First-principles data

At the PBEsol level, Nd2BiSb3O8I2 [I4mm] shows a cell volume V of 563.6 Å³ and a number of formula units Z of 2.